{"compound": "ZrSiO4", "space_group": "I41/amd", "system": "Al on Si's site next to N on O's site", "method": "DFT-r2SCAN", "lowest calculated energy vs. the NN pair (charge -2, separation 3.32 Å) [eV]": -0.60, "lowest calculated energy vs. the NN pair (charge -2, separation 3.56 Å) [eV]": -0.63, "lowest calculated energy vs. the NN pair (charge -2, separation 4.01 Å) [eV]": -0.49, "lowest calculated energy vs. the NN pair (charge -2, separation 4.36 Å) [eV]": -0.62}
{"compound": "N1 Ta2 Zr1", "space_group": "P4/nmm, #129", "method": "DFT-r2SCAN", "average on-site IFC (Zr) [N/m]": 202, "average on-site IFC (Ta) [N/m]": 213, "average on-site IFC (N) [N/m]": 193}